| Crystal | Symmetry | Theory | Result |
|---|---|---|---|
| VReSe3Te | Pm | r²SCAN+D3(BJ) | volume of the conventional unit cell 128.4 Å³; number of formula units Z 1; volume per atom 21.40 Å³ |
| Br$_{8}$CdFe$_{2}$Rb | No. 12 | r²SCAN+U+rVV10 | unit cell volume (Z = 2) 784.3 Å³ |